Pd₆SiSb₂ (space group P6̄2m) / r2SCAN / formation energy relative to the convex hull 0.0 meV atom⁻¹ / cohesive energy 4.35 eV atom⁻¹ / total DOS at the Fermi energy 0.44 per eV per atom / bare electronic specific heat coefficient γ 9.45 mJ/(mol K²) / mass per unit volume 10.2 g/cm^3 / ΔH_f (incl. SOC) -0.522 eV atom⁻¹
Al₄CuRh₃ (space group P4/mmm) / PBEsol+DMFT / Sommerfeld constant 4.224 mJ/(mol K²)
Ag₄SF₂ (space group P2₁/m) / r2SCAN / formation energy relative to the convex hull 47 meV atom⁻¹ / cohesive energy 3.01 eV atom⁻¹ / total DOS at the Fermi energy 0.014 per eV per atom / bare electronic specific heat coefficient γ 0.21 mJ/(mol K²) / mass per unit volume 6.85 g/cm^3
Fe₂YGeP (space group I4mm), uniaxially strained by +2.4% along [110], zero transverse strain / PBEsol+DMFT / Sommerfeld constant 7.820 mJ/(mol K²)
L11 PdPt / PET-OMAD-S (machine-learned potential) / lowest Γ-point phonon frequency excluding acoustic modes (imaginary reported as negative) 109.2 cm^-1 / isotropically averaged linear thermal expansion coefficient (TEC) at 300 K 11.47 ×10⁻⁶ K⁻¹ / in-plane (⊥ c) coefficient of linear thermal expansion at 300 K 9.704 ×10⁻⁶ K⁻¹ / c-axis coefficient of thermal expansion (CTE) at 300 K 15.00 ×10⁻⁶ K⁻¹ / Grüneisen parameter at 300 K 3.041 / isobaric heat capacity C_p at T = 300 K 49.40 J/(mol K)
ScNp₃U₂P₆ (space group C2/m) / r2SCAN / formation energy relative to the convex hull 14 meV atom⁻¹ / cohesive energy 5.52 eV atom⁻¹ / total DOS at the Fermi energy 0.52 per eV per atom / bare electronic specific heat coefficient γ 14.5 mJ/(mol K²) / mass per unit volume 8.58 g/cm^3 / ΔH_f (incl. SOC) -1.475 eV atom⁻¹
FeY₂C₂ (space group C2/m), under biaxial strain of -3% in the (001) plane / PBEsol+DMFT / Sommerfeld constant 15.405 mJ/(mol K²)
Zn₂Ni₂Sr (space group Fmmm) / PBEsol+DMFT / Sommerfeld constant 6.105 mJ/(mol K²)